DFT results

[r2SCAN meta-GGA] Sm₂ScSi₂ (P4/mbm): unit cell volume (10 atoms) = 233.4 Å³
[HSE06 hybrid DFT] Zn2AuBS4 (I-42m): unit cell volume (16 atoms) = 286.1 Å³, volume per atom = 17.88 Å³